## Cs2Ag2Cl (space group P4/mmm)
r2SCAN+rVV10 results
unit-cell volume: 161.1 Å³
number of formula units Z: 1

## NaAcPo2 (space group R-3m, rhombohedral)
r2SCAN+rVV10 results
unit-cell volume (hexagonal axes, 12 atoms): 462.6 Å³

## PdGeS3 (space group Pnnm)
rev-vdW-DF2 results
unit-cell volume: 450.8 Å³
number of atoms in the cell: 20

## LuNiC2 (space group Amm2, orthorhombic)
revPBE results
unit-cell volume (Z = 2): 94.80 Å³